crystal	symmetry	functional	result
Ce2AgS4	Fdd2	r2SCAN meta-GGA	plasma frequency 0.41 eV; rms Fermi velocity 0.37 ×10⁵ m/s; resistivity times mean free path 133 ×10⁻¹⁶ Ω m²; lowest plasma frequency 0.34 eV; highest plasma frequency 0.50 eV; resistivity times mean free path along best axis 87.5 ×10⁻¹⁶ Ω m²
Y2NiIrSi4	#38	r2SCAN meta-GGA	plasma frequency 4.53 eV; rms Fermi velocity 5.87 ×10⁵ m/s; resistivity times mean free path 15.1 ×10⁻¹⁶ Ω m²; lowest plasma frequency 2.59 eV; highest plasma frequency 5.31 eV; resistivity times mean free path along best axis 10.8 ×10⁻¹⁶ Ω m²
Co4GaGe3	#146	r2SCAN meta-GGA	plasma frequency 2.72 eV; rms Fermi velocity 4.24 ×10⁵ m/s; resistivity times mean free path 31.9 ×10⁻¹⁶ Ω m²; lowest plasma frequency 2.68 eV; highest plasma frequency 2.81 eV; resistivity times mean free path along best axis 28.7 ×10⁻¹⁶ Ω m²
PdAsSe	#198	r2SCAN meta-GGA	plasma frequency 3.52 eV; rms Fermi velocity 4.06 ×10⁵ m/s; resistivity times mean free path 17.9 ×10⁻¹⁶ Ω m²
CaRuB4	#55	r2SCAN meta-GGA	plasma frequency 2.86 eV; rms Fermi velocity 3.14 ×10⁵ m/s; resistivity times mean free path 19.7 ×10⁻¹⁶ Ω m²; lowest plasma frequency 1.71 eV; highest plasma frequency 4.04 eV; resistivity times mean free path along best axis 9.93 ×10⁻¹⁶ Ω m²
Sr2YPd4Sn3	#115	r2SCAN meta-GGA	plasma frequency 3.37 eV; rms Fermi velocity 4.87 ×10⁵ m/s; resistivity times mean free path 21.8 ×10⁻¹⁶ Ω m²; lowest plasma frequency 2.04 eV; highest plasma frequency 3.87 eV; resistivity times mean free path along best axis 16.5 ×10⁻¹⁶ Ω m²
CaNi5Al7	#44	r2SCAN meta-GGA	plasma frequency 3.39 eV; rms Fermi velocity 3.52 ×10⁵ m/s; resistivity times mean free path 16.5 ×10⁻¹⁶ Ω m²; lowest plasma frequency 3.04 eV; highest plasma frequency 3.86 eV; resistivity times mean free path along best axis 14.0 ×10⁻¹⁶ Ω m²
MgRuIr2Ga4	#166	r2SCAN meta-GGA	plasma frequency 4.82 eV; rms Fermi velocity 6.94 ×10⁵ m/s; resistivity times mean free path 15.2 ×10⁻¹⁶ Ω m²; lowest plasma frequency 3.07 eV; highest plasma frequency 5.49 eV; resistivity times mean free path along best axis 11.6 ×10⁻¹⁶ Ω m²
MgTi3S6	#164	r2SCAN+rVV10	plasma frequency 1.42 eV; rms Fermi velocity 2.27 ×10⁵ m/s; resistivity times mean free path 58.3 ×10⁻¹⁶ Ω m²; lowest plasma frequency 0.08 eV; highest plasma frequency 1.74 eV; resistivity times mean free path along best axis 38.9 ×10⁻¹⁶ Ω m²
Ca2Pt7GaP3	#119	r2SCAN meta-GGA	plasma frequency 2.37 eV; rms Fermi velocity 3.34 ×10⁵ m/s; resistivity times mean free path 31.6 ×10⁻¹⁶ Ω m²; lowest plasma frequency 0.82 eV; highest plasma frequency 2.84 eV; resistivity times mean free path along best axis 22.2 ×10⁻¹⁶ Ω m²
Zr3Ir2AuAl3	P-62m	r2SCAN meta-GGA	plasma frequency 3.44 eV; rms Fermi velocity 4.77 ×10⁵ m/s; resistivity times mean free path 25.0 ×10⁻¹⁶ Ω m²; lowest plasma frequency 0.95 eV; highest plasma frequency 5.81 eV; resistivity times mean free path along best axis 9.16 ×10⁻¹⁶ Ω m²
LaSc2Ag	#123	r2SCAN meta-GGA	plasma frequency 3.36 eV; rms Fermi velocity 3.27 ×10⁵ m/s; resistivity times mean free path 15.9 ×10⁻¹⁶ Ω m²; lowest plasma frequency 1.54 eV; highest plasma frequency 3.96 eV; resistivity times mean free path along best axis 12.0 ×10⁻¹⁶ Ω m²